r2SCAN meta-GGA run on FeRhAl2 (space group I4/mmm) finished: average Bader volume per Fe atom = 15.4 Å^3, average Bader volume per Rh atom = 24.7 Å^3, average Bader volume per Al atom = 5.9 Å^3
r2SCAN meta-GGA run on Ag12Ca2Ga5 (space group No. 166) finished: average Bader volume per Ca atom = 15.1 Å^3, average Bader volume per Ag atom = 20.3 Å^3, average Bader volume per Ga atom = 16.8 Å^3
r2SCAN+rVV10 run on Ag2MnSe4Sn (space group No. 31) finished: electron effective mass m* = 0.16 m_0
r2SCAN meta-GGA run on Ba5NPd (space group No. 15) finished: heat of formation = -0.4 eV/atom
DFT (PBEsol) run on Pd5Mn (space group Cmmm) finished: heat of formation = -0.1 eV/atom
HSE06 hybrid DFT run on CaCuSbSe3 (space group No. 11) finished: calculated minimum vertical gap between the valence and conduction bands = 1.45 eV, calculated SOC-corrected band gap = 1.30 eV, calculated minimum direct band gap with spin-orbit coupling = 1.33 eV
r2SCAN meta-GGA run on AlCrFeV (space group No. 216) finished: spectral reflectance R(λ) at 450 nm = 54 %, spectral reflectance R(λ) at 550 nm = 56 %, spectral reflectance R(λ) at 633 nm = 53 %, spectral reflectance R(λ) at 650 nm = 52 %
r2SCAN+rVV10 run on Bi2Ni4S (space group No. 194) finished: density = 10.37 g/cm3, decomposition energy ΔE_d (compound minus competing phases) = 197 meV per atom, energy of cohesion = 3.95 eV/atom, total DOS at the Fermi energy = 0.74 per eV per atom
r2SCAN+rVV10 run on C5H6N6S4 (space group No. 2) finished: heat of formation = 0.1 eV/atom
r2SCAN meta-GGA run on Mg3In (space group R-3m) finished: plasma energy ħω_p = 6.02 eV, root mean square (RMS) electron velocity on the Fermi surface = 9.17 ×10⁵ m/s, product of resistivity and mean free path = 13.0 ×10⁻¹⁶ Ω m², minimum plasma energy ħω_p = 5.97 eV, maximum Drude plasma frequency = 6.04 eV, electrical resistivity times electron mean free path (ρ·λ) for transport along the best axis = 12.9 ×10⁻¹⁶ Ω m²
r2SCAN+rVV10 with HSE06 band edges run on Sr2Ge(001)/TiO2(112) (I4_1/amd) heterojunction finished: valence band offset E_v(Sr2Ge) − E_v(TiO2) = 3.37 eV, conduction band offset E_c(Sr2Ge) − E_c(TiO2) = 0.56 eV
HSE03 run on Hf2S3 (space group C2/m), (010) surface, 15.9 Å film finished: calculated E_gap = 0.0 eV